Computed values

Crystal & Space group & Method & Bulk modulus [GPa] & observed \\
\hline
HfS2 & Fd-3m & DFT-r2SCAN & 47.9 & HfS2 (P-3m1): bulk modulus 31.9 GPa \\
rhombohedral Y$_2$MgGeO$_6$ & R$\bar{3}$ & DFT-r2SCAN & 153 & - \\
rhombohedral intermetallic Co$_2$PdSn$_4$ & R$\bar{3}$m & DFT-r2SCAN & 105 & - \\
tetragonal intermetallic La$_5$CuIn$_4$ & P4/mmm & DFT-r2SCAN & 49.1 & - \\
orthorhombic Y$_3$MgRuIr$_2$Zn$_2$ & Amm2 & DFT-r2SCAN & 109 & - \\
monoclinic silver tin telluride (Ag$_2$SnTe$_3$) & Cc & r²SCAN+rVV10 & 39.0 & - \\
tetragonal strontium zirconium titanium oxide (Sr$_4$ZrTi$_3$O$_{12}$) & P4/mmm & DFT-r2SCAN & 180 & - \\
orthorhombic ytterbium iridium germanide (YbIrGe) & Pnma & DFT-r2SCAN & 131 & - \\
tetragonal intermetallic Ti$_5$FeNi$_4$ & P4/mmm & DFT-r2SCAN & 141 & - \\
cubic aluminum sulfide (Al$_5$S$_8$) & F$\bar{4}$3m & DFT-r2SCAN & 72.5 & - \\
monoclinic silver zirconium sulfide (Ag$_2$ZrS$_3$) & Cc & DFT-r2SCAN & 64.6 & - \\
monoclinic AsP$_3$ & Cm & r²SCAN+rVV10 & 16.5 & - \\